{"formula": "VFeO3", "sg": "R-3", "xc": "hybrid DFT (HSE06)", "unit cell volume (hexagonal axes) [Å³]": 301.5, "number of atoms in the cell": 30, "volume per atom [Å³]": 10.05}
{"formula": "Heusler TiRu2Al", "sg": "Fm-3m", "xc": "mBEEF", "unit cell volume (Z = 4) [Å³]": 219.2, "volume per atom [Å³]": 13.70}
{"formula": "LiAu3Y4", "sg": "P4/mmm", "xc": "PET-OMat-S (machine-learned potential)", "unit cell volume (8 atoms) [Å³]": 190.8}
{"formula": "Nb2TiHfSe8", "sg": "C2/m", "xc": "optB88-vdW", "unit cell volume [Å³]": 563.2, "number of formula units Z": 2, "volume per atom [Å³]": 23.46}
{"formula": "MnY4N5", "sg": "Pmmn", "xc": "DFT (r2SCAN)", "unit cell volume [Å³]": 273.4, "number of formula units Z": 2}
{"formula": "Pt2YMg", "sg": "Fm-3m", "xc": "hybrid DFT (HSE06)", "unit cell volume (16 atoms) [Å³]": 300.0}
{"formula": "CdInAsS", "sg": "R3m", "xc": "AM05", "unit cell volume (hexagonal axes, Z = 3) [Å³]": 322.1, "volume per atom [Å³]": 26.84}
{"formula": "Dy(IO3)3·2H2O", "sg": "P-1", "xc": "r2SCAN+rVV10", "unit cell volume [Å³]": 465.5, "number of atoms in the cell": 38}
{"formula": "rock-salt scandium antimonide", "sg": "Fm-3m", "xc": "DFT (PBE)", "unit cell volume (8 atoms) [Å³]": 204.5}
{"formula": "AlMn4V3", "sg": "Pmmm", "xc": "r2SCAN+rVV10", "unit cell volume (Z = 1) [Å³]": 106.9, "volume per atom [Å³]": 13.36}
{"formula": "Sr2ScO3", "sg": "Immm", "xc": "DFT (r2SCAN)", "unit cell volume (Z = 2) [Å³]": 192.4, "volume per atom [Å³]": 16.03}
{"formula": "NiV2", "sg": "P-3m1", "xc": "DFT-LDA", "unit cell volume [Å³]": 70.29, "number of formula units Z": 2}